formula  symmetry  case  theory  remark  result
gamma-Y$_2$Si$_2$O$_7$  -  arsenic-on-silicon substitution, in the growth that favours it most  r2SCAN with HSE06 band edges  -  formation energy with Fermi level at valence band top (charge +1) -2.20 eV; formation energy with Fermi level at valence band top (charge 0) 1.94 eV; formation energy with Fermi level at valence band top (charge -1) 5.38 eV; formation energy with Fermi level at valence band top (charge -2) 11.68 eV; formation energy with Fermi level at valence band top (charge -3) 16.93 eV
Pt(111) on ZrO2(110) (polar orthorhombic hafnia structure)  -  -  r2SCAN+rVV10  -  spacing 2.12 Å
ZrPd$_7$  I4/mmm  -  r2SCAN meta-GGA  -  states at the Fermi level 0.70 per eV per atom
Sr$_2$TiRh$_4$As$_3$  P-4m2  -  r2SCAN meta-GGA  -  states at the Fermi level per eV per atom of its element (Sr 4d) 0.32; states at the Fermi level per eV per atom of its element (Ti 3d) 1.32; states at the Fermi level per eV per atom of its element (Rh 4d) 0.43; states at the Fermi level per eV per atom of its element (As 4s) 0.030; states at the Fermi level per eV per atom of its element (As 4p) 0.33
Ga$_3$Bi  P6$_3$/mmc  -  DFT-LDA  doubtful: it includes the strain energy of another functional's geometry  formation energy 0.12 eV per atom
Zr$_2$RhAu$_5$(001) slab  P4mm  -  r2SCAN meta-GGA  -  surface energy 1.10 J/m²
LuRh$_2$Ni  P4/mmm  on the lattice of LuPt2Ni  mTASK  -  magnetic moment 0.35 μB per atom
C2/m NbAs2(10-1) on P63/mmc BN(0001)  -  -  r2SCAN+rVV10  this method failed a lab check: work of separation  work of separation 0.31 J/m²
YBO$_3$(010) slab  Pnma  -  r2SCAN meta-GGA  -  surface ionization energy 8.41 eV
CuSnTeO6  C2/c  -  r2SCAN shifted to the HSE06 gap  -  refractive index at long wavelengths 1.98; electronic permittivity 3.91; refractive index at 589 nm 2.04; birefringence at long wavelengths 0.057; birefringence at 589 nm 0.063; Abbe number 21
SrCo2V2O8  I41cd  -  r2SCAN+U shifted to the HSE06 gap  -  onset of direct absorption at 1 per μm 3.77 eV; calculated onset above band gap 0.04 eV; onset of direct absorption at 10 per μm 3.90 eV; direct absorption at 589 nm 0.00 per μm; efficiency of an ideal solar cell 0.5 μm thick by direct absorption 0.4 %
FeIn2AlO6  R3  -  r2SCAN+U  -  rms displacement at 298 K (O, c) 0.074 Å; rms displacement at 298 K (O, perpendicular to c) 0.067 Å